DFT results

We ran r2SCAN on YRh4Sn3 (R-3m) (remark: metallic, and in good metals electrons carry most of the heat) and found that its Pugh's ratio B/G is 3.19, its speed of sound (longitudinal) is 4.24 km s⁻¹, its shear wave velocity is 1.99 km s⁻¹, its average elastic wave velocity v_m is 2.24 km s⁻¹, its θ_D is 255 K and its minimum lattice thermal conductivity is 0.67 W/mK.
When palladium platinum boride (PdPt2B) (Cmcm) is calculated with r2SCAN (remark: metallic, and in good metals electrons carry most of the heat), the Pugh's ratio B/G is 4.51, the speed of sound (longitudinal) is 4.34 km s⁻¹, the shear wave velocity is 1.80 km s⁻¹, the average elastic wave velocity v_m is 2.03 km s⁻¹, the θ_D is 255 K and the minimum lattice thermal conductivity is 0.78 W/mK.
We ran r2SCAN on yttrium silver fluoride (YAg6F12) (R-3) and found that its Pugh's ratio B/G is 4.81, its speed of sound (longitudinal) is 3.75 km s⁻¹, its shear wave velocity is 1.51 km s⁻¹, its average elastic wave velocity v_m is 1.71 km s⁻¹, its θ_D is 206 K and its minimum lattice thermal conductivity is 0.61 W/mK.
When intermetallic Sr3Ir (Cmcm) is calculated with r²SCAN+rVV10 (remark: metallic, and in good metals electrons carry most of the heat), the Pugh's ratio B/G is 1.77, the speed of sound (longitudinal) is 2.80 km s⁻¹, the shear wave velocity is 1.59 km s⁻¹, the average elastic wave velocity v_m is 1.77 km s⁻¹, the θ_D is 160 K and the minimum lattice thermal conductivity is 0.31 W/mK.
When strontium palladium fluoride (SrPd2F8) (C2/m) is calculated with r2SCAN, the Pugh's ratio B/G is 2.65, the speed of sound (longitudinal) is 3.48 km s⁻¹, the shear wave velocity is 1.74 km s⁻¹, the average elastic wave velocity v_m is 1.95 km s⁻¹, the θ_D is 235 K and the minimum lattice thermal conductivity is 0.63 W/mK.
When F7 I1 Xe1 (I4/m) is calculated with r²SCAN+rVV10, the Pugh's ratio B/G is 1.81, the speed of sound (longitudinal) is 2.65 km s⁻¹, the shear wave velocity is 1.50 km s⁻¹, the average elastic wave velocity v_m is 1.67 km s⁻¹, the θ_D is 195 K and the minimum lattice thermal conductivity is 0.49 W/mK.
When Sc4IrCu2Ga (R-3m) is calculated with r2SCAN (remark: metallic, and in good metals electrons carry most of the heat), the Pugh's ratio B/G is 2.16, the speed of sound (longitudinal) is 5.09 km s⁻¹, the shear wave velocity is 2.72 km s⁻¹, the average elastic wave velocity v_m is 3.04 km s⁻¹, the θ_D is 350 K and the minimum lattice thermal conductivity is 0.88 W/mK.
We ran r²SCAN+rVV10 on As2 Cu1 Ga3 Te2 (P-4m2) and found that its Pugh's ratio B/G is 1.84, its speed of sound (longitudinal) is 4.45 km s⁻¹, its shear wave velocity is 2.50 km s⁻¹, its average elastic wave velocity v_m is 2.78 km s⁻¹, its θ_D is 285 K and its minimum lattice thermal conductivity is 0.62 W/mK.
We ran r²SCAN+U on Cr1 O12 P3 Sr1 Ti1 (R3c) and found that its Pugh's ratio B/G is 2.31, its speed of sound (longitudinal) is 7.97 km s⁻¹, its shear wave velocity is 4.18 km s⁻¹, its average elastic wave velocity v_m is 4.67 km s⁻¹, its θ_D is 592 K and its minimum lattice thermal conductivity is 1.6 W/mK.
We ran r²SCAN+rVV10 on Ge1 Sc1 Te3 (P21/m) (remark: metallic, and in good metals electrons carry most of the heat) and found that its Pugh's ratio B/G is 2.93, its speed of sound (longitudinal) is 2.81 km s⁻¹, its shear wave velocity is 1.36 km s⁻¹, its average elastic wave velocity v_m is 1.53 km s⁻¹, its θ_D is 147 K and its minimum lattice thermal conductivity is 0.32 W/mK.
We ran r2SCAN on C2 K3 O6 (Pnnm) (remark: metallic, and in good metals electrons carry most of the heat) and found that its Pugh's ratio B/G is 3.24, its speed of sound (longitudinal) is 4.23 km s⁻¹, its shear wave velocity is 1.98 km s⁻¹, its average elastic wave velocity v_m is 2.23 km s⁻¹, its θ_D is 258 K and its minimum lattice thermal conductivity is 0.69 W/mK.
We ran r2SCAN on intermetallic Ba5Ga5Pb (P-6m2) (remark: metallic, and in good metals electrons carry most of the heat) and found that its Pugh's ratio B/G is 1.62, its speed of sound (longitudinal) is 3.10 km s⁻¹, its shear wave velocity is 1.81 km s⁻¹, its average elastic wave velocity v_m is 2.00 km s⁻¹, its θ_D is 189 K and its minimum lattice thermal conductivity is 0.38 W/mK.
We ran r2SCAN on scandium cobalt antimonide (ScCoSb) (F-43m) (remark: metallic, and in good metals electrons carry most of the heat) and found that its Pugh's ratio B/G is 1.54, its speed of sound (longitudinal) is 5.15 km s⁻¹, its shear wave velocity is 3.04 km s⁻¹, its average elastic wave velocity v_m is 3.37 km s⁻¹, its θ_D is 376 K and its minimum lattice thermal conductivity is 0.88 W/mK.
We ran r2SCAN on Ti5Al2 (C2/m) (remark: metallic, and in good metals electrons carry most of the heat) and found that its Pugh's ratio B/G is 1.78, its speed of sound (longitudinal) is 6.84 km s⁻¹, its shear wave velocity is 3.88 km s⁻¹, its average elastic wave velocity v_m is 4.31 km s⁻¹, its θ_D is 502 K and its minimum lattice thermal conductivity is 1.2 W/mK.
When Y2Ni3CuAl4 (P-4m2) is calculated with r2SCAN (remark: metallic, and in good metals electrons carry most of the heat), the Pugh's ratio B/G is 4.18, the speed of sound (longitudinal) is 5.27 km s⁻¹, the shear wave velocity is 2.24 km s⁻¹, the average elastic wave velocity v_m is 2.54 km s⁻¹, the θ_D is 297 K and the minimum lattice thermal conductivity is 0.84 W/mK.
When indium vanadium oxide (In2V2O7) (Cm) is calculated with r²SCAN+U, the Pugh's ratio B/G is 2.85, the speed of sound (longitudinal) is 6.24 km s⁻¹, the shear wave velocity is 3.05 km s⁻¹, the average elastic wave velocity v_m is 3.43 km s⁻¹, the θ_D is 430 K and the minimum lattice thermal conductivity is 1.2 W/mK.
We ran r2SCAN on O2 S1 Sb1 Y1 (P21/m) and found that its Pugh's ratio B/G is 2.25, its speed of sound (longitudinal) is 4.96 km s⁻¹, its shear wave velocity is 2.62 km s⁻¹, its average elastic wave velocity v_m is 2.93 km s⁻¹, its θ_D is 333 K and its minimum lattice thermal conductivity is 0.83 W/mK.
When La1 O8 P2 Y1 (P-3m1) is calculated with r2SCAN, the Pugh's ratio B/G is 2.64, the speed of sound (longitudinal) is 6.42 km s⁻¹, the shear wave velocity is 3.22 km s⁻¹, the average elastic wave velocity v_m is 3.61 km s⁻¹, the θ_D is 443 K and the minimum lattice thermal conductivity is 1.2 W/mK.
When calcium copper scandium sulfide (CaCuScS3) (P21/m) is calculated with r2SCAN, the Pugh's ratio B/G is 1.82, the speed of sound (longitudinal) is 5.84 km s⁻¹, the shear wave velocity is 3.29 km s⁻¹, the average elastic wave velocity v_m is 3.66 km s⁻¹, the θ_D is 405 K and the minimum lattice thermal conductivity is 0.95 W/mK.
We ran r2SCAN on Co2Ni3Pt3 (Immm) (remark: metallic, and in good metals electrons carry most of the heat) and found that its Pugh's ratio B/G is 2.54, its speed of sound (longitudinal) is 4.92 km s⁻¹, its shear wave velocity is 2.50 km s⁻¹, its average elastic wave velocity v_m is 2.80 km s⁻¹, its θ_D is 359 K and its minimum lattice thermal conductivity is 1.0 W/mK.
We ran r2SCAN on intermetallic TbMn4Al8 (I4/mmm) (remark: metallic, and in good metals electrons carry most of the heat) and found that its Pugh's ratio B/G is 1.16, its speed of sound (longitudinal) is 6.49 km s⁻¹, its shear wave velocity is 4.11 km s⁻¹, its average elastic wave velocity v_m is 4.52 km s⁻¹, its θ_D is 540 K and its minimum lattice thermal conductivity is 1.3 W/mK.
We ran r2SCAN on intermetallic LaMg2Ag (Cmcm) (remark: metallic, and in good metals electrons carry most of the heat) and found that its Pugh's ratio B/G is 2.00, its speed of sound (longitudinal) is 4.05 km s⁻¹, its shear wave velocity is 2.22 km s⁻¹, its average elastic wave velocity v_m is 2.47 km s⁻¹, its θ_D is 251 K and its minimum lattice thermal conductivity is 0.55 W/mK.
We ran r2SCAN on SrPt(PO4)2 (C2/m) and found that its Pugh's ratio B/G is 1.80, its speed of sound (longitudinal) is 5.20 km s⁻¹, its shear wave velocity is 2.94 km s⁻¹, its average elastic wave velocity v_m is 3.27 km s⁻¹, its θ_D is 417 K and its minimum lattice thermal conductivity is 1.1 W/mK.
When Ba6In5N (R-3c) is calculated with r2SCAN (remark: metallic, and in good metals electrons carry most of the heat), the Pugh's ratio B/G is 1.97, the speed of sound (longitudinal) is 2.97 km s⁻¹, the shear wave velocity is 1.63 km s⁻¹, the average elastic wave velocity v_m is 1.82 km s⁻¹, the θ_D is 163 K and the minimum lattice thermal conductivity is 0.31 W/mK.
When intermetallic Y4CoGa12 (Im-3m) is calculated with r2SCAN (remark: metallic, and in good metals electrons carry most of the heat), the Pugh's ratio B/G is 1.45, the speed of sound (longitudinal) is 4.97 km s⁻¹, the shear wave velocity is 2.98 km s⁻¹, the average elastic wave velocity v_m is 3.30 km s⁻¹, the θ_D is 374 K and the minimum lattice thermal conductivity is 0.88 W/mK.
When copper zinc oxide (Cu6ZnO8) (Fm-3m) is calculated with r2SCAN (remark: metallic, and in good metals electrons carry most of the heat), the Pugh's ratio B/G is 4.29, the speed of sound (longitudinal) is 6.18 km s⁻¹, the shear wave velocity is 2.61 km s⁻¹, the average elastic wave velocity v_m is 2.95 km s⁻¹, the θ_D is 381 K and the minimum lattice thermal conductivity is 1.2 W/mK.
When B1 Mn1 O3 (C2/c) is calculated with r²SCAN+U, the Pugh's ratio B/G is 2.11, the speed of sound (longitudinal) is 7.94 km s⁻¹, the shear wave velocity is 4.28 km s⁻¹, the average elastic wave velocity v_m is 4.78 km s⁻¹, the θ_D is 680 K and the minimum lattice thermal conductivity is 2.1 W/mK.
We ran r2SCAN on C2 P1 S3 Y6 (C2/m) (remark: metallic, and in good metals electrons carry most of the heat) and found that its Pugh's ratio B/G is 1.39, its speed of sound (longitudinal) is 6.53 km s⁻¹, its shear wave velocity is 3.96 km s⁻¹, its average elastic wave velocity v_m is 4.37 km s⁻¹, its θ_D is 479 K and its minimum lattice thermal conductivity is 1.1 W/mK.
We ran r2SCAN on C1 La2 Mo2 Si2 (C2/m) (remark: metallic, and in good metals electrons carry most of the heat) and found that its Pugh's ratio B/G is 1.85, its speed of sound (longitudinal) is 5.45 km s⁻¹, its shear wave velocity is 3.06 km s⁻¹, its average elastic wave velocity v_m is 3.40 km s⁻¹, its θ_D is 376 K and its minimum lattice thermal conductivity is 0.89 W/mK.
When CaCoSn2 (Cmcm) is calculated with r2SCAN (remark: metallic, and in good metals electrons carry most of the heat), the Pugh's ratio B/G is 1.40, the speed of sound (longitudinal) is 4.19 km s⁻¹, the shear wave velocity is 2.53 km s⁻¹, the average elastic wave velocity v_m is 2.80 km s⁻¹, the θ_D is 301 K and the minimum lattice thermal conductivity is 0.67 W/mK.
We ran r2SCAN on Zr3Fe2Zn3 (P-62m) (remark: metallic, and in good metals electrons carry most of the heat) and found that its Pugh's ratio B/G is 2.17, its speed of sound (longitudinal) is 4.93 km s⁻¹, its shear wave velocity is 2.64 km s⁻¹, its average elastic wave velocity v_m is 2.94 km s⁻¹, its θ_D is 340 K and its minimum lattice thermal conductivity is 0.86 W/mK.
We ran r2SCAN on intermetallic Ti3Fe2Co (P4/mmm) (remark: metallic, and in good metals electrons carry most of the heat) and found that its Pugh's ratio B/G is 1.58, its speed of sound (longitudinal) is 6.13 km s⁻¹, its shear wave velocity is 3.59 km s⁻¹, its average elastic wave velocity v_m is 3.98 km s⁻¹, its θ_D is 502 K and its minimum lattice thermal conductivity is 1.3 W/mK.